DFT results

At the DFT (PBEsol) level, KCoSe₂ (C2/c, monoclinic) (remark: not the ground state) shows a mean distance from the Co site to its 4 nearest neighbours of 2.261 Å.